{"compound": "Zr3Pt4Sb4", "space_group": "No. 121", "method": "DFT (r2SCAN)", "conventional cell volume [Å³]": 510.6, "number of atoms in the cell": 22}
{"compound": "AgCdInS3", "space_group": "No. 8", "method": "hybrid DFT (HSE06)", "conventional cell volume [Å³]": 301.1, "number of atoms in the cell": 12}
{"compound": "Ge2SSe", "space_group": "No. 14", "method": "rVV10", "conventional cell volume [Å³]": 381.7, "number of atoms in the cell": 16, "volume per atom [Å³]": 23.86}
{"compound": "ZnSe2C2O6F6", "space_group": "R-3", "method": "r²SCAN+D3(BJ)", "conventional cell volume (hexagonal axes) [Å³]": 710.0, "number of formula units Z": 3}
{"compound": "ScPd4Ga2Al", "space_group": "No. 166", "method": "DFT (r2SCAN)", "conventional cell volume (hexagonal axes) [Å³]": 364.1, "number of atoms in the cell": 24, "volume per atom [Å³]": 15.17}
{"compound": "CoFe", "space_group": "Cmmm", "method": "EAM (force field)", "conventional cell volume [Å³]": 45.41, "number of formula units Z": 2}
{"compound": "VSbF8", "space_group": "No. 2", "method": "r²SCAN+rVV10", "conventional cell volume (Z = 4) [Å³]": 546.0}
{"compound": "MnUN2", "space_group": "Pmmn", "method": "DFT (r2SCAN)", "conventional cell volume (8 atoms) [Å³]": 112.8}
{"compound": "RhPtO2", "space_group": "No. 166", "method": "DFT (r2SCAN)", "conventional cell volume (hexagonal axes, Z = 3) [Å³]": 142.5}
{"compound": "SiGe", "space_group": "P-6m2", "method": "PET-OMat-S (machine-learned potential)", "conventional cell volume [Å³]": 87.83, "number of formula units Z": 2}
{"compound": "ZrAuIn", "space_group": "No. 186", "method": "DFT (PBEsol)", "conventional cell volume (6 atoms) [Å³]": 122.4}
{"compound": "La3Mg2Sb3O14", "space_group": "No. 166", "method": "DFT (r2SCAN)", "conventional cell volume (hexagonal axes, 66 atoms) [Å³]": 863.9}
{"compound": "Ti2MoAlC2", "space_group": "No. 186", "method": "r²SCAN+SOC", "conventional cell volume [Å³]": 148.2, "number of formula units Z": 2}
{"compound": "BaMgAu2Al2", "space_group": "No. 164", "method": "HISS+SOC", "conventional cell volume [Å³]": 138.6, "number of formula units Z": 1, "volume per atom [Å³]": 23.11}
{"compound": "LaAu2Ge2", "space_group": "No. 139", "method": "DFT (LDA)", "conventional cell volume [Å³]": 198.9, "number of formula units Z": 2, "volume per atom [Å³]": 19.89}
{"compound": "HgGeSe", "space_group": "No. 156", "method": "DFT (LDA)", "conventional cell volume [Å³]": 66.49, "number of atoms in the cell": 3, "volume per atom [Å³]": 22.16}